Within DFT (r2SCAN), SrPtAl [Pnma] is found to have a states at Fermi level with spin-orbit coupling of 0.49 per eV per atom.
Within DD-RSH-CAM, interstitial H in B2CS [I-42d] is found to have a transition level above valence band (+1/-1) of 1.57 eV and a transition level below conduction band (+1/-1) of 0.74 eV.
Within DFT (r2SCAN), 121Sb Mössbauer spectroscopy of Pd12Al3Sb [P4/mmm] is found to have an isomer shift against InSb (Sb) of 0.24 mm/s, a quadrupole coupling (Sb) of -1.81 mm/s, a field gradient Vzz (Sb) of 4.13 ×10²¹ V/m² and a field gradient's asymmetry (Sb) of 0.00.
LaCeGe4 [I-4m2] was studied in DFT (r2SCAN), where its mean Bader charge (La) equals 1.48 e, its mean Bader charge (Ce) equals 1.46 e and its mean Bader charge (Ge) equals -0.73 e.
Within r2SCAN+SOC, Zr3Sc2Zn [P4/mmm] is found to have a volume of 22 Å³ per atom.
La3Rh3Sn [Cmcm] was studied in DFT (r2SCAN), where its absorption of a small sphere in water (400 to 700 nm) equals 14 μm²/μm³ and its absorption of a small sphere in water (700 to 1350 nm) equals 6.1 μm²/μm³.
Neutral interstitial O in ZrSSe [P63mc] (24 atoms per supercell, pure elements as reference) was studied in HSE06+D3(BJ) (remark: doubtful: it includes the strain energy of another functional's geometry), where its formation energy equals -1.2 eV.
Rb2SeCl4IBr [I4mm] (biaxial ε_∥ = +1.2%, (110) plane) was studied in DFT (r2SCAN), where its mean electronic relative permittivity equals 3.757 and its long-wavelength refractive index (mean over directions) equals 1.938.
Within hybrid DFT (HSE06), Sn3Ge2C7 [P3m1] is found to have a calculated band gap of 0.0 eV.
Within strained cells' stresses (r2SCAN+rVV10), Cu3Au3Ta2Te8 [R3m] (temperature: 900, bands: hse06, carriers: electrons, doping: 19) is found to have a longitudinal modulus, as AMSET was given it of 63 GPa.
Ca2PdZn2 [Immm] was studied in DFT (r2SCAN), where its formation energy equals -0.5 eV per atom.
Within r2SCAN+rVV10, MnPS4 [C2/m] (evaluated at temperature T = 300 K) is found to have a frequency below which heat is carried in 100 nm grains (50%) of 115 cm-1 and a frequency below which heat is carried in 100 nm grains (90%) of 243 cm-1.
InSbSe3 [P21/m] was studied in rVV10, where its bulk modulus equals 36 GPa.
C4H24B2MgN4 [P21212] was studied in r2SCAN+rVV10, where its shear modulus equals 7.7 GPa, its Young's modulus equals 20.0 GPa, its Poisson ratio equals 0.30, its density equals 1.10 g/cm³, its hydrostatic bulk modulus equals 16.2 GPa and its universal anisotropy index equals 0.59.
Within hybrid DFT (HSE06), a random mixed crystal of Al0.25B0.75N [P63/mmc] (remark: The cell didn't keep the structure that is given, since its atoms moved up to 1.1 Å from their sites, so its values are those of a distorted form) is found to have a calculated band gap with spin-orbit coupling of 3.92 eV.
Within DFT (r2SCAN), Sc4GeSe2 [Cmcm] is found to have an electrons per atom (filled shells, Sc 3d) of 1.9, a band centre from the Fermi level (filled shells, Sc 3d) of -2.25 eV, an electrons per atom (filled shells, Ge 4s) of 1.5, a band centre from the Fermi level (filled shells, Ge 4s) of -8.67 eV, an electrons per atom (filled shells, Ge 4p) of 3.5 and a band centre from the Fermi level (filled shells, Ge 4p) of -2.33 eV.